formula; symmetry; system; theory; remark; result; measured
La2Rh4AuSb3; #115; 121Sb Mössbauer spectrum; r²SCAN; -; average Mössbauer isomer shift (IS) referenced to InSb 1.84 mm/s; -
V5Ge3; I4/mcm; (001) surface; r²SCAN; -; work function φ 4.01 eV; -
Ag2CdGeTe4; #121; -; r²SCAN; -; "calculated density 5.86 g/cm³; signed distance to the hull of all other phases (positive above) 6 meV per atom; cohesion energy 2.68 eV per atom"; -
I-42d SiO2(001) on I-42d ZnGeAs2(100); -; -; r²SCAN+rVV10; -; shortest interfacial contact distance 1.79 Å; -
Ta3Ru4Cu; #47; -; LDA; doubtful: it includes the strain energy of another functional's geometry; formation energy from the elements -0.25 eV per atom; -
AgTaO3; #12; -; r²SCAN+rVV10; -; "calculated density 8.05 g/cm³; signed distance to the hull of all other phases (positive above) 25 meV per atom; cohesion energy 6.23 eV per atom"; AgTaO3 (perovskite type): density = 9.244 g/cm³ (X-ray cell volume)
cristobalite-type BAsO4; #82; -; r²SCAN; -; "per-atom electron population of the occupied O(2p) states 4.9; centre of gravity of the occupied O 2p states with respect to the top of the valence band -2.42 eV"; -
SrU2S5; #14; -; r²SCAN; -; "energy above hull (E_hull) 0.0 meV per atom; cohesion energy 5.46 eV per atom; calculated density 6.54 g/cm³; formation energy per atom including spin-orbit coupling -2.021 eV per atom"; -